- Co1 F7 Ni1 Sc1 (#14): r2SCAN+U maximum local magnetic moment 2.62 Bohr magnetons, magnetisation μ0M 0.00 T, energy by which FM order is favored over the best competing order -9 meV per magnetic atom
- F6 Se1 Sr1 (#166): r²SCAN me* 2.20 m_e
- calcium bismuthide (Ca3Bi2) (#164): r2SCAN+rVV10 heat capacity per unit mass at constant volume and 298 K 0.224 kJ/(kg K)
- Bi(SeO3)Cl (P212121): r²SCAN heat capacity per unit mass at constant volume and 298 K 0.331 kJ/(kg K)